Calculated properties

Formula	Space group	Case	Theory	Remark	Result
Ca3Y2Sb3O14	#12	-	r2SCAN	-	ΔE_hull 54 meV atom⁻¹; E_coh 5.42 eV/atom; D(EF) 0.22 per eV per atom; unrenormalized Sommerfeld coefficient γ0 11.4 mJ/(mol K²); theoretical density 5.13 g/cc; SOC-corrected formation energy -2.602 eV/atom
Ca2SrCuO4	#65	in the Ca2CdCuO4 lattice	PBEsol+DMFT	-	electronic specific-heat coefficient γ 1.544 mJ/(mol K²)
Sr2Ca3Pt2	#12	-	r2SCAN	-	ΔE_hull 37 meV atom⁻¹; E_coh 3.69 eV/atom; D(EF) 0.37 per eV per atom; unrenormalized Sommerfeld coefficient γ0 6.16 mJ/(mol K²); theoretical density 5.19 g/cc; SOC-corrected formation energy -0.632 eV/atom
CoPt4	#139	-	PBEsol+DMFT	-	electronic specific-heat coefficient γ 59.60 mJ/(mol K²)
Na4CuO3	#9	-	r2SCAN+U, quasi-harmonic to first order, at constant pressure, with the electrons' part, if any	-	isobaric heat capacity Cp at room temperature from r2SCAN with a Hubbard U correction 175.2 J/(mol K)
ZrRhAu	#194	-	r2SCAN	-	ΔE_hull 88 meV atom⁻¹; E_coh 5.53 eV/atom; D(EF) 0.56 per eV per atom; unrenormalized Sommerfeld coefficient γ0 3.99 mJ/(mol K²); theoretical density 12.46 g/cc; SOC-corrected formation energy -0.689 eV/atom
HfCo2Ga	#225	-3% strain along the [111] axis, no transverse cell relaxation	PBEsol+DMFT	-	electronic specific-heat coefficient γ 23.028 mJ/(mol K²)
low-temperature monoclinic barium bismuthate (BaBiO3)	#14	-	r2SCAN	-	phonon entropy at 50 K 19.5 J/(mol K); phonon entropy at 100 K 54.0 J/(mol K); phonon entropy at 200 K 111.0 J/(mol K); phonon entropy at 298 K 153.0 J/(mol K); phonon entropy at 600 K 234.0 J/(mol K); phonon entropy at 1000 K 296.5 J/(mol K)
Sr3LaO4	#221	-	a learned potential, harmonic, on a structure that the potential relaxed and DFT didn't	-	upper-to-lower edge frequency ratio of the lowest phonon band gap (machine-learning potential, 1 if no gap) 1.06; ZPE (MLIP) 42.0 meV atom⁻¹; vibrational entropy at 298 K from a machine-learning potential 212.8 J/(mol K)
SrNiSnAs	#63	-	r2SCAN	-	ΔE_hull 80 meV atom⁻¹; E_coh 3.82 eV/atom; D(EF) 0.51 per eV per atom; unrenormalized Sommerfeld coefficient γ0 4.80 mJ/(mol K²); theoretical density 6.43 g/cc; SOC-corrected formation energy -0.679 eV/atom
La2Zn6Ge3	P-62m	-	r2SCAN	-	ΔE_hull 0.0 meV atom⁻¹; E_coh 3.09 eV/atom; D(EF) 0.10 per eV per atom; unrenormalized Sommerfeld coefficient γ0 2.5 mJ/(mol K²); theoretical density 6.99 g/cc
Ba3ZnIn2	#65	-	r2SCAN	-	ΔE_hull 59 meV atom⁻¹; E_coh 2.46 eV/atom; D(EF) 0.78 per eV per atom; unrenormalized Sommerfeld coefficient γ0 11.04 mJ/(mol K²); theoretical density 5.28 g/cc
amorphous Ge46Si17Se37	-	-	r2SCAN+rVV10	a learned potential made the glass	S_vib at room temperature 4.20 k_B per atom; phonon zero-point energy 34.2 meV atom⁻¹
Li4CaP2	R-3m	-	self-consistent phonons (a learned potential corrected by r2SCAN, on DFT's structure as the potential relaxed it when warm)	-	onset temperature of phonon stability (SCPH, ML potential corrected to r²SCAN) 0.0 K; anharmonicity measure σ^A at room temperature without zero-point motion (SCPH, r2SCAN-corrected potential) 0.22; static frequency of the softest cell-doubling mode at room temperature (SCPH, r2SCAN-corrected potential) 75 cm-1; static frequency of the lowest-lying zone-centre optic mode at room temperature by SCPH with an interatomic potential corrected to the r2SCAN level 143 cm-1; lowest static phonon frequency in the supercell at room temperature (SCPH, r2SCAN-corrected potential) 75 cm-1; lattice vibrational entropy at room temperature (SCPH, ML force field corrected to r2SCAN) 153.3 J/(mol K)
LiEu4Ti3O12	P-1	-	r2SCAN	-	ΔE_hull 6 meV atom⁻¹; E_coh 6.21 eV/atom; D(EF) 0.69 per eV per atom; unrenormalized Sommerfeld coefficient γ0 32.6 mJ/(mol K²); theoretical density 6.79 g/cc
CsBe2(BO3)F2	R32	-	r2SCAN	-	CV,m at 50 K 34.2 J/(mol K); CV,m at 100 K 63.9 J/(mol K); CV,m at 200 K 108.0 J/(mol K); CV,m at 298 K 140.4 J/(mol K); CV,m at 600 K 190.8 J/(mol K); CV,m at 1000 K 210.6 J/(mol K)
V2Sn	#139	-	PBEsol+DMFT	-	electronic specific-heat coefficient γ 6.837 mJ/(mol K²)
Sr2Rh4AgSb3	#115	-	r2SCAN	-	ΔE_hull 7 meV atom⁻¹; E_coh 4.24 eV/atom; D(EF) 0.64 per eV per atom; unrenormalized Sommerfeld coefficient γ0 15.1 mJ/(mol K²); theoretical density 8.17 g/cc; SOC-corrected formation energy -0.655 eV/atom
YNi2SiP	#107	-	PBEsol+DMFT	-	electronic specific-heat coefficient γ 5.365 mJ/(mol K²)
V3Al	Pm-3n	-	PBEsol+DMFT	-	electronic specific-heat coefficient γ 33.176 mJ/(mol K²)
YNiIn	#189	-	r2SCAN	-	ΔE_hull 3 meV atom⁻¹; E_coh 4.27 eV/atom; D(EF) 0.88 per eV per atom; unrenormalized Sommerfeld coefficient γ0 6.27 mJ/(mol K²); theoretical density 7.26 g/cc
Hf4PdC2	Cmcm	-	r2SCAN	-	ΔE_hull 38 meV atom⁻¹; E_coh 7.22 eV/atom; D(EF) 0.42 per eV per atom; unrenormalized Sommerfeld coefficient γ0 6.93 mJ/(mol K²); theoretical density 12.71 g/cc; SOC-corrected formation energy -0.829 eV/atom
Th3Tl5	#63	-	r2SCAN	-	ΔE_hull 0.0 meV atom⁻¹; E_coh 3.78 eV/atom; D(EF) 0.53 per eV per atom; unrenormalized Sommerfeld coefficient γ0 9.92 mJ/(mol K²); theoretical density 12.52 g/cc; SOC-corrected formation energy -0.321 eV/atom
ZnSn2F6	#14	-	r2SCAN	-	phonon entropy at 50 K 46.8 J/(mol K); phonon entropy at 100 K 108.9 J/(mol K); phonon entropy at 200 K 211.5 J/(mol K); phonon entropy at 298 K 286.2 J/(mol K); phonon entropy at 600 K 433.8 J/(mol K); phonon entropy at 1000 K 545.4 J/(mol K)